Computed values

* TiPd₂Au₄ (C2/m): DFT-PBEsol unit-cell volume 222.9 Å³, number of formula units Z 2